First-principles data

compound & symmetry & method & result \\
\hline
orthorhombic ordered In₀.₀₆₂₅Ga₀.₈₇₅Al₀.₀₆₂₅ & Amm2, orthorhombic & r²SCAN & lightness in the CIE L*a*b* color space 97; color coordinate a* 0.00; CIELAB b* (+ yellow, − blue) 0.00; CIELAB chroma 0.00 \\
orthorhombic ScVF₇ & Cmcm, orthorhombic & r2SCAN+U shifted to the HSE06 gap & long-wavelength refractive index 1.59; high-frequency dielectric constant ε∞ 2.54; real refractive index (589 nm) 1.61; long-wavelength birefringence 0.101; 589 nm birefringence 0.110; νd 43 \\
orthorhombic Li₃Ge₂Cl₇ & Cmc2₁, orthorhombic & r²SCAN & energy separation ΔE to the next valence band 0.09 eV \\
monoclinic Zr₂IrGe & P2₁/m, monoclinic & r²SCAN & ⟨q_Bader⟩(Zr) 1.65 e; ⟨q_Bader⟩(Ir) -2.15 e; ⟨q_Bader⟩(Ge) -1.14 e \\
SrSn3S4 & Pm & HSE & calculated Eg 1.2 eV \\
cubic Hf₃Zn₃C & Fd3̄m, cubic & r²SCAN & Fermi-level DOS projected onto Hf 5d orbitals (per eV per Hf atom) 1.04; Fermi-level DOS projected onto Zn 3d orbitals (per eV per Zn atom) 0.017; Fermi-level DOS projected onto C 2p orbitals (per eV per C atom) 0.056 \\
orthorhombic Al₃BP₃Sb & Pmm2, orthorhombic & HSE03+SOC & calculated Eg 0.0 eV \\
nickel antimonide contact on zinc telluride (001) & - & r²SCAN & interfacial energy per unit area (γ_int) 0.93 J m-2 \\